Simulation summary

We ran DFT (r2SCAN) on BaPt2Al (space group Pmmn) and found that its mean Bader basin volume (Ba) is 27.6 Å³, its mean Bader basin volume (Pt) is 29.5 Å³ and its mean Bader basin volume (Al) is 8.5 Å³.
When a vacant carbon site in T2-Al$_{2}$C$_{2}$Mg is calculated with r2SCAN with HSE06 band edges, the transition level above valence band (-1/-2) is 2.35 eV and the transition level below conduction band (-1/-2) is 0.15 eV.
We ran r2SCAN+rVV10 on rhombohedral YOF (01$\bar{1}$2) covered by orthorhombic Ni$_{2}$Ge (001), coincidence cell 2 (remark: this method failed a lab check: work of separation) and found that its work of separation is 1.12 J/m².
When tetragonal N$_{4}$Ta$_{3}$V$_{3}$ (space group P4mm, no. 99) is calculated with PET-OMat-S (machine-learned potential), the lowest optical phonon at the zone centre (negative if imaginary) is 40.67 cm⁻¹.
We ran r2SCAN+rVV10 on perovskite GdGaO$_{3}$ (001) covered by cubic PtSn$_{2}$ (110) (remark: this method failed a lab check: work of separation) and found that its work of separation is 0.78 J/m².
We ran Stillinger-Weber (force field) on CdZn2STe2 (space group I-4m2) (-3% uniaxial strain along [001]) and found that its lowest optical phonon at the zone centre (negative if imaginary) is 71.99 cm⁻¹.
We ran r2SCAN+rVV10 on Ra2TeS (space group R-3m) and found that its energy above hull is 28 meV/atom, its cohesive energy is 4.35 eV/atom, its density is 6.20 g/cm³ and its formation energy with spin-orbit coupling is -2.111 eV/atom.
We ran DFT (r2SCAN) on Na2Rh (space group Fm-3m) (at 3 GPa) and found that its density of states within about 0.2 eV of the Fermi level is 1.294 states/eV per atom, its mean Fermi velocity is 1.797 10⁵ m/s and its largest spin moment on one atom is 0.000 μB.